Computed values

| Compound | Space group | Case | Method | Remark | Result | measured |
|---|---|---|---|---|---|---|
| HfRb3S8Sc3 | R-3m, rhombohedral | - | r2SCAN+rVV10 | - | electron band mass 0.73 m_e | - |
| FK | Fm-3m, cubic | r²SCAN-relaxed geometry | r2SCAN with independent particles and HSE06's gap, where absorption reaches 1 per μm | - | computed E_g^opt 8.27 eV | band gap 10.7 eV (rocksalt) |
| S4Y3 | C2/m, monoclinic | - | r2SCAN | - | avg. Bader vol. (Y) 14.8 Å³; avg. Bader vol. (S) 31.5 Å³ | - |
| Ba6ZrS8 | Fm-3m | (210) surface, ending in Ba2S2 (out of Ba4S2) over S, from the bulk band edges | HSE06 | - | E_vac − E_CBM 2.1 eV | - |
| Ba2ZnBiAs | P21/m | - | r2SCAN+rVV10 | - | energy above the convex hull 26 meV/atom; cohesive energy per atom 3.38 eV atom⁻¹; D_calc 5.83 g/cc; SOC-corrected formation energy -1.020 eV atom⁻¹ | - |
| Ba3In2NpO9 | P-3m1, trigonal | - | r2SCAN+U | - | largest spin magnetic moment in an atom-centered sphere 1.05 μ_B | - |
| CaF12Nb2 | C2, monoclinic | n-type carriers | HSE06 + SOC | The electrons are so heavy that they may hop rather than move in bands, which the calculation assumes | Seebeck coefficient at 900 K and a carrier concentration of 1e+18 cm⁻³ -887 uV/K; Seebeck coefficient at 900 K and a carrier concentration of 1e+19 cm⁻³ -689 uV/K; Seebeck coefficient at 900 K and a carrier concentration of 1e+20 cm⁻³ -490 uV/K; Seebeck coefficient at 900 K and a carrier concentration of 1e+21 cm⁻³ -292 uV/K | - |
| Ag2Zn2TeO6 | C2/m | electrons | HSE06 + SOC | - | (PF/τ)_max (300 K) 2.7 ×10¹⁰ W/(m K² s); (PF/τ)_max (600 K) 7.6 ×10¹⁰ W/(m K² s); (PF/τ)_max (900 K) 14 ×10¹⁰ W/(m K² s) | - |
| amorphous HfO2 | - | S on O's site, mean over sites | HSE06 | this method missed its lab check; a learned potential made the glass; only 1 of 6 sites gave a value | unrelaxed charge transition level from E_VBM, 0 → -1 in the 0 geometry 5.46 eV; vertical charge transition level below the CBM, charge 0 to -1 0.26 eV | - |
| Al5MnRh4 | P4/mmm, tetragonal | - | r2SCAN | - | unscreened Drude plasma frequency ħω_p 4.01 eV; unscreened plasma energy (minimum over polarisation directions) 3.79 eV; lowest volume plasmon energy E_p 19.73 eV; plasmonic quality factor −ε_1/ε_2 at 633 nm 0.07; solar absorptance of an opaque sample 45 %; visible light transmittance of a 10 nm film 33 % | - |
| ordered NpAs0.5P0.5 | P4/mmm, tetragonal | - | AM05 | - | total magnetic moment per atom 1.9 Bohr magnetons per atom | - |
| Bi6WO12 | R-3 | W on Bi's site | HSE06 | - | E(+3/+1) - E_VBM 2.18 eV; E_CBM - E(+3/+1) 1.15 eV | - |
| Cl2HIRb4 | Cmmm, orthorhombic | - | vdW-DF3-opt1 | doubtful: it includes the strain energy of another functional's geometry | formation energy referenced to the Cmmm phases of Rb4HCl3 and Rb4HI3 -0.178 meV/atom | - |
| AgCs2F6Ir | Fm-3m, cubic | - | r2SCAN | - | number of 5p electrons per cesium atom in filled states 5.9; centroid of the occupied Cs 5p PDOS (E_VBM = 0) -7.49 eV; number of 4d electrons per silver atom in filled states 9.9; centroid of the occupied Ag 4d PDOS (E_VBM = 0) -2.14 eV; number of 5d electrons per iridium atom in filled states 7.0; centroid of the occupied Ir 5d PDOS (E_VBM = 0) -1.66 eV | - |
| Mg2TiRh5B2 | P4/mbm | - | r2SCAN | - | imaginary dielectric function ε_2 (interband only) at 0.5 eV 86; imaginary dielectric function ε_2 (interband only) at 0.75 eV 43; imaginary dielectric function ε_2 (interband only) at 1 eV 24; imaginary dielectric function ε_2 (interband only) at 1.25 eV 20; imaginary dielectric function ε_2 (interband only) at 1.5 eV 18; imaginary dielectric function ε_2 (interband only) at 2 eV 17 | - |
| AgAl4Si | I41/amd, tetragonal | - | HSE06 | doubtful: it includes the strain energy of another functional's geometry | formation energy 0.1 eV atom⁻¹ | - |